| crystal | space group | functional | spectral width of the hyperbolic regime [eV] | average imaginary part of the interband relative permittivity (800–2500 nm) |
|---|---|---|---|---|
| Pd7AlP2Te2 | I4/mmm | DFT-r2SCAN | 0.28 | 39 |